DFT results

[r2SCAN with HSE06 band edges] BeCdS2 (Pna21, #33), antisite S on the Cd sublattice: unpaired electrons (charge +2) = 0.00, unpaired electrons (charge +1) = 1, unpaired electrons (charge 0) = 0.00, unpaired electrons (charge -1) = 1, unpaired electrons (charge -2) = 0.00
[r2SCAN with HSE06 band edges] Hf2Na5F13 (C2/m, #12), Na vacancy defect, lattice site 4i, frac. coords [0.16, 0, 0.43] (remark: further charges may be stable): unpaired electrons (charge 0) = 1, unpaired electrons (charge -1) = 0.00
[r2SCAN with HSE06 band edges] Sr3Al2P4 (C2/c), interstitial P: unpaired electrons (charge +1) = 0.00, unpaired electrons (charge 0) = 1, unpaired electrons (charge -1) = 0.00
[r2SCAN with HSE06 band edges] AgKO (I4/mmm, #139), H at an interstitial site: unpaired electrons (charge +1) = 0.00, unpaired electrons (charge 0) = 1, unpaired electrons (charge -1) = 0.00
[r2SCAN with HSE06 band edges] delafossite AlAgO2 (R-3m, #166), substitutional N on the O site: unpaired electrons (charge 0) = 1, unpaired electrons (charge -1) = 0.00
[r2SCAN with HSE06 band edges] Ag2InAlO4 (P-3m1), Mg on Al's site (remark: further charges may be stable): unpaired electrons (charge 0) = 1, unpaired electrons (charge -1) = 0.00
[r2SCAN with HSE06 band edges] WSc2O6 (P42/mnm, #136), substitutional Cl on the O site, Wyck. 4f, x/a = 0.29, y/b = 0.29, z/c = 0 (remark: further charges may be stable): unpaired electrons (charge +1) = 0.00, unpaired electrons (charge 0) = 1
[r2SCAN with HSE06 band edges] AlCa3N3 (P21/c, #14), antisite Ca on the Al sublattice (remark: further charges may be stable): unpaired electrons (charge +3) = 2, unpaired electrons (charge 0) = 1, unpaired electrons (charge -1) = 0.00
[r2SCAN with HSE06 band edges] xenotime-type ScPO4, O interstitial (remark: further charges may be stable): unpaired electrons (charge +2) = 0.00, unpaired electrons (charge +1) = 1, unpaired electrons (charge 0) = 0.00, unpaired electrons (charge -2) = 0.00
[r2SCAN with HSE06 band edges] Al3CuP2Se2 (P-4m2, #115), substitutional Co on the Cu site (remark: further charges may be stable): unpaired electrons (charge +1) = 3, unpaired electrons (charge 0) = 2
[r2SCAN with HSE06 band edges] Na2LiN3H6 (P42/m, #84), Na vacancy defect, on the 2a site, fractional coordinates 0, 0, 0 (remark: further charges may be stable): unpaired electrons (charge 0) = 1, unpaired electrons (charge -1) = 0.00
[r2SCAN with HSE06 band edges] Cu2ZnSnS4 (Pmn21), Sb on Sn's site: unpaired electrons (charge +1) = 0.00, unpaired electrons (charge 0) = 1, unpaired electrons (charge -1) = 0.00
[r2SCAN+rVV10 with HSE06 band edges] AgK2SbS4 (Pnn2, #34), K vacancy defect, 2b site (0, 0.5, 0.34) (remark: further charges may be stable): unpaired electrons (charge 0) = 1, unpaired electrons (charge -1) = 0.00
[r2SCAN with HSE06 band edges] Ca2Ge3O8 (C2/m, #12), substitutional Cl on the O site, lattice site 4i, frac. coords [0.39, 0, 0.54]: unpaired electrons (charge +1) = 0.00, unpaired electrons (charge 0) = 1, unpaired electrons (charge -1) = 0.00
[r2SCAN+rVV10 with HSE06 band edges] O1-NiO2 (P-3m1, #164), substitutional vanadium on the Ni site (remark: further charges may be stable): unpaired electrons (charge +1) = 0.00, unpaired electrons (charge 0) = 1
[r2SCAN with HSE06 band edges] Bi2Sr2O2Se3 (C2/m, #12), substitutional Ni on the Bi site (remark: further charges may be stable): unpaired electrons (charge -1) = 2, unpaired electrons (charge -2) = 1